{"compound": "ScCu3Al2", "space_group": "Cmmm", "method": "r2SCAN", "total spin moment [μB per formula unit]": 0.00}
{"compound": "HfTa2O7", "space_group": "Pnna", "method": "r2SCAN", "magnetic moment per formula unit [μB]": 0.00}
{"compound": "foordite (SnNb2O6)", "method": "HSEsol", "net magnetic moment [μB per formula unit]": 0.00}
{"compound": "La2Ni2Sn", "space_group": "Immm", "method": "r2SCAN", "total magnetic moment [μB/formula unit]": 0.00}
{"compound": "Ba3GaO5", "space_group": "I4/mcm", "method": "r2SCAN", "magnetic moment [μB per formula unit]": 1.00}
{"compound": "SrCO3", "space_group": "Pnma", "method": "PBE", "total magnetic moment [μB per formula unit]": 0.00}
{"compound": "CsGaP", "space_group": "Immm", "method": "r2SCAN", "total magnetic moment [μB/formula unit]": 0.00}
{"compound": "orthorhombic Bi2WO6", "space_group": "Pca21", "method": "r2SCAN", "magnetic moment per formula unit [μB]": 0.00}